DFT-HSE06 predicts that intermetallic VMoIrRh (space group Pmmm, orthorhombic) has a theoretical band gap of 0.00 eV.
r2SCAN shifted to the HSE06 gap predicts that CaRhF5 (space group C2/c) has a refractive index at 589 nm (along b) of 1.58, a refractive index at 589 nm (perpendicular to the bc plane) of 1.60 and a refractive index at 589 nm (along c) of 1.70.
r2SCAN+U predicts that tavorite vanadium fluorophosphate (absolute temperature 600 K) has a cubic forces at classical thermal displacements percent of harmonic of 20, a four phonon percent of heat carrying phonons scattering of 17 and a tunnelling percent of conductivity of 17.
DFT-r2SCAN gives intermetallic HfMn2Pt9 (space group P4/mmm, tetragonal) an energy of formation of -0.73 eV per atom.
GAM gives Sr2OPo (space group P4/nmm, tetragonal) a lowest optical phonon at the zone centre (negative if imaginary) of 38.15 cm⁻¹, a mean electronic relative permittivity of 6.031, a long-wavelength refractive index (mean over directions) of 2.456 and a birefringence (extraordinary less ordinary index) of -0.176.
DFT-r2SCAN predicts that magnesium gold antimonide (MgAu6Sb) (space group P4/mmm, tetragonal) has a volume of 18.5 Å³ per atom.
DFT-HSE06 gives strontium cadmium tin oxide (SrCdSn2O6) (space group R-3, rhombohedral) a theoretical band gap with spin-orbit coupling of 3.53 eV and an energy above competing phases of 30 meV/atom.
DFT-HSE06 predicts that lammerite (copper(II) orthoarsenate) has a sizes of the largest moments within atomic spheres (Cu) of 0.77 μB.
DFT-r2SCAN predicts that pyroxene CaZnGe2O6 (absolute temperature 600 K) has a cubic forces at classical thermal displacements percent of harmonic of 22, a four phonon percent of heat carrying phonons scattering of 14 and a tunnelling percent of conductivity of 31.
r2SCAN+rVV10 gives C18H18BNO (space group P-1, triclinic) an electron density of states mass of 4.6 m_e, an effective density of conduction states at 300 K of 2.5e+20 per cm³, a distance to the next conduction band of 0.10 eV, a hole mass of 18 m_e, a hole density of states mass of 9.9 m_e and an effective density of valence states at 300 K of 7.9e+20 per cm³.
DFT-r2SCAN predicts that strontium platinum rhodium oxide (SrPtRhO6) (space group P312, trigonal) has a mean electron mass of 16.00 electron masses.
Boltzmann equation in r2SCAN predicts that AgZn2AlTe4 (space group I-4) (temperature: 300) has a mean lattice thermal conductivity in r2SCAN at 300 K of 4.32 W/(m K), a lattice thermal conductivity in its worst direction at 300 K by the Boltzmann equation in r2SCAN of 4.09 W/(m K), a ratio of the best direction's lattice thermal conductivity to the worst's at 300 K by the Boltzmann equation in r2SCAN of 1.09, a mean width of the phonons, as a share of their frequency, at 300 K by the Boltzmann equation in r2SCAN of 1.42 % and a share of the lattice thermal conductivity that is tunnelling between modes at 300 K by the Boltzmann equation in r2SCAN of 1.81 %.